Computed values

compound, space group, method, result
ScCu2InS4, "I-4, tetragonal", GGA-PBEsol, volume of the unit cell 329.2 Å³; number of formula units Z 2
HgZn2CdSSe3, "Cm, monoclinic", GGA-PBEsol, volume of the unit cell 389.3 Å³; number of atoms in the cell 16
Ta2ZrSi2C5, "P3m1, trigonal", r²SCAN, volume of the unit cell 130.3 Å³; number of atoms in the cell 10; volume per atom 13.03 Å³
Ni3Be2, "R-3m, rhombohedral", GGA-PBEsol, "volume of the unit cell (hexagonal axes, Z = 6) 271.8 Å³"
inverse Heusler Mn2CoSi, -, r²SCAN+rVV10, volume of the unit cell 177.3 Å³; number of formula units Z 4
SiZrCrN3, "P3m1, trigonal", GGA-PBE, volume of the unit cell (6 atoms) 57.85 Å³; volume per atom 9.642 Å³
Ni3Pd, "Fm-3m, cubic", PET-OMat-S (machine-learned potential), volume of the unit cell (16 atoms) 193.3 Å³
Ni3I2O12, "P-3, trigonal", r²SCAN, volume of the unit cell 197.4 Å³; number of atoms in the cell 17
LaMgCu, "P-62m, hexagonal", r²SCAN, volume of the unit cell (Z = 3) 215.0 Å³; volume per atom 23.89 Å³
InPF6, Pa-3, r²SCAN+rVV10, volume of the unit cell (Z = 4) 455.7 Å³; volume per atom 14.24 Å³
Ba3Mo2O7, "I4/mmm, tetragonal", PBE0, volume of the unit cell (Z = 2) 354.2 Å³
Ce6MnSi2S14, P3, r²SCAN, volume of the unit cell 525.3 Å³; number of atoms in the cell 23
MgZn5Te6, "P3m1, trigonal", GGA-PBEsol, volume of the unit cell 343.8 Å³; number of formula units Z 1
TaPt2Ni, "Pmmn, orthorhombic", EAM (force field), volume of the unit cell 116.5 Å³; number of formula units Z 2
AlTi3N2 MAX phase, -, r²SCAN, volume of the unit cell 142.2 Å³; number of atoms in the cell 12; volume per atom 11.85 Å³
Zn4S3Se, Pm, GGA-PBEsol, volume of the unit cell 160.1 Å³; number of atoms in the cell 8